When Y3Pt3Zn (Cmcm) is calculated with DFT-r2SCAN, the mean net atomic charge of Y from Bader analysis is 1.73 e, the mean net atomic charge of Pt from Bader analysis is -1.77 e and the mean net atomic charge of Zn from Bader analysis is 0.11 e.